First-principles data

cubic Hg3S2F2 [I2_13, #199] / r2SCAN+rVV10 / cell volume V (Z = 4): 529.5 Å³ / volume per atom: 18.91 Å³
rhombohedral ordered In0.4Ga0.6N [R3m, #160] / PBE / conventional cell volume (hexagonal axes): 404.1 Å³ / number of atoms in the cell: 30 / volume per atom: 13.47 Å³
orthorhombic YCoSi2 [Cmcm, #63] / r²SCAN / cell volume: 257.4 Å³ / number of formula units Z: 4 / volume per atom: 16.09 Å³
HfTaGe [I4/mmm] / r2SCAN-L / unit cell volume (12 atoms): 219.6 Å³
orthorhombic Cs3RbTe4 [Pmc2_1, #26] / r2SCAN+rVV10 / cell volume: 680.3 Å³ / number of formula units Z: 2 / volume per atom: 42.52 Å³
La2GaAl2Ge [P-6m2] / PBEsol / unit cell volume: 139.6 Å³ / number of atoms in the cell: 6
Hf2CdC [R-3m] / PET-OMat-S (machine-learned potential) / unit cell volume (hexagonal axes, 12 atoms): 211.8 Å³ / volume per atom: 17.65 Å³
orthorhombic SrCa3Co2Ag2N2 [Fmmm, #69] / SevenNet-0 (machine-learned potential) / conventional cell volume: 782.6 Å³ / number of formula units Z: 4 / volume per atom: 19.57 Å³
orthorhombic Ba2CuF6 [Cmce, #64] / r²SCAN / unit cell volume: 542.5 Å³ / number of formula units Z: 4 / volume per atom: 15.07 Å³
rock-salt GaTe [Fm-3m] / LDA / volume of the unit cell: 193.0 Å³ / number of atoms in the cell: 8 / volume per atom: 24.13 Å³
rhombohedral GaAs [R-3m, #166] / CHGNet 0.3.0 (machine-learned potential) / unit cell volume (hexagonal axes): 296.2 Å³ / number of atoms in the cell: 12 / volume per atom: 24.69 Å³
triclinic Cu2Mg(PO4)2 [P1, #1] / r2SCAN+U / cell volume: 142.0 Å³ / number of atoms in the cell: 13 / volume per atom: 10.92 Å³
trigonal Ga5Al5C6P2 [P3m1, #156] / MACE-MPA-0 (machine-learned potential) / unit-cell volume: 246.8 Å³ / number of formula units Z: 1 / volume per atom: 13.71 Å³
triclinic C2H18CdN2O12S2 [P-1, #2] / PET-OMAD-S+D3(BJ) (machine-learned potential) / unit cell volume: 321.7 Å³ / number of atoms in the cell: 37
rock-salt TaC [Fm-3m] / r²SCAN / unit-cell volume: 88.88 Å³ / number of formula units Z: 4
Ta3Ge2Si4 [C2] / r²SCAN / cell volume: 269.7 Å³ / number of formula units Z: 2
monoclinic NaLi2BO3 [P2_1/c, #14] / r²SCAN / unit cell volume (56 atoms): 539.3 Å³ / volume per atom: 9.630 Å³
rhombohedral CsYSTe [R3m, #160] / HSE06 / cell volume (hexagonal axes, Z = 3): 405.9 Å³ / volume per atom: 33.82 Å³
monoclinic MoPt2Pd2 [C2/m, #12] / PBEsol / cell volume: 147.0 Å³ / number of atoms in the cell: 10
L12 FeNi3 / optB88-vdW / volume of the conventional unit cell (Z = 1): 44.24 Å³ / volume per atom: 11.06 Å³
α-SrSiO3 [C2/c, #15] / optB86b-vdW / volume of the conventional unit cell (Z = 12): 895.8 Å³ / volume per atom: 14.93 Å³
BaCdIrZn6 [P3m1] / PET-OMat-S (machine-learned potential) / volume of the conventional unit cell: 175.6 Å³ / number of formula units Z: 1 / volume per atom: 19.51 Å³
monoclinic BaCuCrTeS2 [P2_1/m, #11] / SevenNet-0 (machine-learned potential) / volume of the unit cell: 287.5 Å³ / number of formula units Z: 2
Cs2SnAs2 [Ibam] / r²SCAN / volume of the conventional unit cell (Z = 4): 811.0 Å³
tetragonal MgZrZn [P4/nmm, #129] / HSE06 / unit cell volume: 119.0 Å³ / number of atoms in the cell: 6
hexagonal LiPtH [P-6m2, #187] / r²SCAN / cell volume V (Z = 2): 60.78 Å³
monoclinic Cu2CdGeSe3Te [Cm, #8] / vdW-DF3-opt2 / unit-cell volume (16 atoms): 393.3 Å³
monoclinic La2RhGe2 [C2/m, #12] / r²SCAN / volume of the unit cell (Z = 4): 476.6 Å³ / volume per atom: 23.83 Å³
C15 YbAl2 / r2SCAN0 / volume of the conventional unit cell: 499.7 Å³ / number of formula units Z: 8
trigonal MgZnSe2 [P3m1, #156] / r²SCAN / conventional cell volume: 97.89 Å³ / number of formula units Z: 1 / volume per atom: 24.47 Å³
trigonal KMgYH6 [P3m1, #156] / MACE-MPA-0 (machine-learned potential) / unit cell volume (9 atoms): 97.78 Å³ / volume per atom: 10.86 Å³
cubic Zr6PtPd [Pm-3, #200] / HSE06 / volume of the unit cell (8 atoms): 161.8 Å³ / volume per atom: 20.22 Å³